Computed values

cubic BaF₂, biaxially strained by -1% in the (111) plane
functional: PET-OMat-S (machine-learned potential)
energy relative to the unstrained cell: 1.183 meV/atom
mean in-plane stress, positive in tension: -0.948 GPa